Calculated properties

Task: estimate the r²SCAN+rVV10 result for Ge2SbScTe5 [P3m1].
Answer: volume of the unit cell 260.5 Å³, number of atoms in the cell 9 and volume per atom 28.94 Å³

Task: estimate the vdW-DF-C09 result for Mn3Co [P4/mmm] (remark: doubtful).
Answer: cell volume 44.22 Å³ and number of atoms in the cell 4